Sc$_6$TeSe$_5$ (C2/m)
functional: r2SCAN meta-GGA
mean Bader charge (Sc): 1.56 e
mean Bader charge (Te): -1.37 e
mean Bader charge (Se): -1.60 e

B2 NiGa (Pm$\bar{3}$m)
functional: r2SCAN meta-GGA
remark: without LO-TO splitting
highest zone-center phonon frequency: 214 cm-1

Sc$_2$N (R$\bar{3}$m)
functional: r2SCAN meta-GGA
root-mean-square Fermi velocity: 3.19 10⁵ m/s
plasma frequency along a: 4.08 eV
plasma frequency along b: 4.08 eV
plasma frequency along c: 2.05 eV

LaInOSe2 (P4/nmm), holes
functional: HSE06 + spin-orbit coupling
highest power factor over relaxation time (with a coefficient of at least 100 microvolt per K, 300 K): 3.1 ×10¹⁰ W/(m K² s)
highest power factor over relaxation time (with a coefficient of at least 100 microvolt per K, 600 K): 14 ×10¹⁰ W/(m K² s)

SrMn(SeO$_3$)$_2$ (P2$_1$/c)
functional: r2SCAN+U
mean electron effective mass: 6.30 m_e

strontium hydride bromide (P4/nmm)
functional: r2SCAN meta-GGA
mean Bader charge (Sr): 1.55 e
mean Bader charge (H): -0.74 e
mean Bader charge (Br): -0.81 e

Ir$_{0.25}$Pd$_{0.75}$F$_4$ (Fdd2), configurationally random alloy
functional: r2SCAN meta-GGA
volume: 12.6 Å³/atom

Ag$_2$MnI$_4$ (P$\bar{4}$2m)
functional: r2SCAN+U+rVV10
sizes of spin moments (with spin-orbit coupling, Mn): 4.52 μB

ordered GeTe$_{0.8}$Se$_{0.2}$ (I4/mmm)
functional: r2SCAN+rVV10
net magnetic moment: 0.00 μB/atom

indium niobate (P2/c)
functional: r2SCAN+rVV10
shear modulus: 69 GPa
Young's modulus: 184 GPa

MnGaF5·2H2O (Imma)
functional: r2SCAN+U
bulk over shear modulus: 2.05
longitudinal sound speed: 5.68 km/s
transverse sound speed: 3.09 km/s
mean sound speed: 3.44 km/s
Debye temperature: 471 K
minimum lattice thermal conductivity: 1.4 W/(m K)

Co$_2$Ni$_5$ (C2/c)
functional: r2SCAN meta-GGA
density: 9.23 g/cm³
cohesive energy: 4.66 eV/atom
states at Fermi level: 1.10 per eV per atom

Sr$_2$Hf$_3$O$_8$ (C2/m), Tm substituting for Sr
functional: r2SCAN with HSE06 band edges
remark: further charges may be stable
zero phonon line (hole capture at charge 0): 5.20 eV
relaxation energy (hole capture at charge 0): 1.16 eV
mean phonon energy (hole capture at charge 0): 59 meV
lower bound on the Huang Rhys factor (hole capture at charge 0): 19.5
classical barrier to nonradiative capture (hole capture at charge 0): 3.52 eV
emission peak if radiative (hole capture at charge 0): 4.04 eV

Nb$_5$W$_4$Mn (P4/mmm)
functional: r2SCAN + spin-orbit coupling
orbital moments (spins along c, Mn): 0.015 μB

Sr$_2$RuH$_6$ (Fm$\bar{3}$m), p-type carriers
functional: r2SCAN + spin-orbit coupling
remark: The holes are so heavy that they may hop rather than move in bands, which the calculation assumes
highest power factor over relaxation time (300 K): 3.5 ×10¹⁰ W/(m K² s)
highest power factor over relaxation time (600 K): 4.6 ×10¹⁰ W/(m K² s)
highest power factor over relaxation time (900 K): 6.0 ×10¹⁰ W/(m K² s)

Rb$_3$WI$_2$F$_6$ (C2/m)
functional: HSE06 hybrid DFT
calculated least direct gap: 2.19 eV